With LAK, we obtain for Ni2TiZrSi2 [R3m, no. 160] a unit cell volume (hexagonal axes) of 282.3 Å³ and a number of formula units Z of 3.
Calculations on alpha-cristobalite SiO2 with HSE yield a cell volume V of 182.8 Å³, a number of atoms in the cell of 12 and a volume per atom of 15.23 Å³.